DFT results

Ca2RhPd3Sb4 [P-4m2, tetragonal] / r²SCAN / ω_p 3.89 eV / root mean square (RMS) electron velocity on the Fermi surface 4.90 ×10⁵ m/s / interconnect figure of merit ρλ 17.3 ×10⁻¹⁶ Ω m² / smallest intraband plasma frequency 2.27 eV / maximum Drude plasma frequency 4.49 eV / resistivity scaling figure of merit ρλ for the best axis 13.2 ×10⁻¹⁶ Ω m²
Hf2AuAl [P4/mmm, tetragonal] / r²SCAN / ω_p 4.73 eV / root mean square (RMS) electron velocity on the Fermi surface 4.58 ×10⁵ m/s / interconnect figure of merit ρλ 11.1 ×10⁻¹⁶ Ω m² / smallest intraband plasma frequency 3.66 eV / maximum Drude plasma frequency 5.19 eV / resistivity scaling figure of merit ρλ for the best axis 9.00 ×10⁻¹⁶ Ω m²
InGa3Al [C2/m, monoclinic] / r²SCAN / ω_p 7.21 eV / root mean square (RMS) electron velocity on the Fermi surface 10.6 ×10⁵ m/s / interconnect figure of merit ρλ 10.5 ×10⁻¹⁶ Ω m² / smallest intraband plasma frequency 6.62 eV / maximum Drude plasma frequency 7.88 eV / resistivity scaling figure of merit ρλ for the best axis 8.73 ×10⁻¹⁶ Ω m²
CaZn2Ga3 [Immm, orthorhombic] / r²SCAN / ω_p 5.37 eV / root mean square (RMS) electron velocity on the Fermi surface 8.16 ×10⁵ m/s / interconnect figure of merit ρλ 14.9 ×10⁻¹⁶ Ω m² / smallest intraband plasma frequency 3.95 eV / maximum Drude plasma frequency 6.53 eV / resistivity scaling figure of merit ρλ for the best axis 10.5 ×10⁻¹⁶ Ω m²
HfPd14Zn [P4/mmm, tetragonal] / r²SCAN / ω_p 4.20 eV / root mean square (RMS) electron velocity on the Fermi surface 3.54 ×10⁵ m/s / interconnect figure of merit ρλ 11.8 ×10⁻¹⁶ Ω m² / smallest intraband plasma frequency 3.79 eV / maximum Drude plasma frequency 4.39 eV / resistivity scaling figure of merit ρλ for the best axis 11.1 ×10⁻¹⁶ Ω m²
Pd4AgAl [P4/mmm, tetragonal] / r²SCAN / ω_p 6.43 eV / root mean square (RMS) electron velocity on the Fermi surface 7.62 ×10⁵ m/s / interconnect figure of merit ρλ 9.69 ×10⁻¹⁶ Ω m² / smallest intraband plasma frequency 6.17 eV / maximum Drude plasma frequency 6.56 eV / resistivity scaling figure of merit ρλ for the best axis 8.63 ×10⁻¹⁶ Ω m²
Ca2CuGeSi2 [Fmmm, orthorhombic] / r²SCAN / ω_p 2.07 eV / root mean square (RMS) electron velocity on the Fermi surface 5.16 ×10⁵ m/s / interconnect figure of merit ρλ 60.8 ×10⁻¹⁶ Ω m² / smallest intraband plasma frequency 1.61 eV / maximum Drude plasma frequency 2.42 eV / resistivity scaling figure of merit ρλ for the best axis 46.3 ×10⁻¹⁶ Ω m²
Sr3MnN3 [P63/m, hexagonal] / r²SCAN / ω_p 1.54 eV / root mean square (RMS) electron velocity on the Fermi surface 1.93 ×10⁵ m/s / interconnect figure of merit ρλ 43.1 ×10⁻¹⁶ Ω m² / smallest intraband plasma frequency 0.42 eV / maximum Drude plasma frequency 2.60 eV / resistivity scaling figure of merit ρλ for the best axis 15.3 ×10⁻¹⁶ Ω m²
Nb3CrRu2 [Cmmm, orthorhombic] / r²SCAN / ω_p 3.81 eV / root mean square (RMS) electron velocity on the Fermi surface 4.31 ×10⁵ m/s / interconnect figure of merit ρλ 15.8 ×10⁻¹⁶ Ω m² / smallest intraband plasma frequency 3.60 eV / maximum Drude plasma frequency 4.05 eV / resistivity scaling figure of merit ρλ for the best axis 13.7 ×10⁻¹⁶ Ω m²
Ta2Rh5Al [Pbam] / r²SCAN / ω_p 1.80 eV / root mean square (RMS) electron velocity on the Fermi surface 3.74 ×10⁵ m/s / interconnect figure of merit ρλ 60.0 ×10⁻¹⁶ Ω m² / smallest intraband plasma frequency 1.58 eV / maximum Drude plasma frequency 2.06 eV / resistivity scaling figure of merit ρλ for the best axis 43.7 ×10⁻¹⁶ Ω m²
Ca2Pt6GeAs [Pmmn] / r²SCAN / ω_p 3.53 eV / root mean square (RMS) electron velocity on the Fermi surface 4.47 ×10⁵ m/s / interconnect figure of merit ρλ 19.9 ×10⁻¹⁶ Ω m² / smallest intraband plasma frequency 3.24 eV / maximum Drude plasma frequency 3.95 eV / resistivity scaling figure of merit ρλ for the best axis 17.0 ×10⁻¹⁶ Ω m²
HfNb [P21/m, monoclinic] / r²SCAN / ω_p 4.83 eV / root mean square (RMS) electron velocity on the Fermi surface 3.70 ×10⁵ m/s / interconnect figure of merit ρλ 8.41 ×10⁻¹⁶ Ω m² / smallest intraband plasma frequency 4.32 eV / maximum Drude plasma frequency 5.40 eV / resistivity scaling figure of merit ρλ for the best axis 6.55 ×10⁻¹⁶ Ω m²